| Compound | Symmetry | Functional | Spin moment of V [μB] |
|---|---|---|---|
| Ru2VSi | Fm-3m | SCAN | 0.90 |